Task: estimate the DFT-r2SCAN result for trigonal Sc3Cu2Zn (P-3m1, no. 164).
Answer: interband ε2 at 3 eV 9.2 and interband ε2 at 5 eV 9.2